DFT results

At the r2SCAN+rVV10 level, Sr₃Sb₂O (Cmcm, No. 63) shows an interband ε2 (0.5 eV) of 6.5, an interband ε2 (0.75 eV) of 2.0, an interband ε2 (1 eV) of 1.3, an interband ε2 (1.25 eV) of 1.1, an interband ε2 (1.5 eV) of 0.84 and an interband ε2 (2 eV) of 0.69.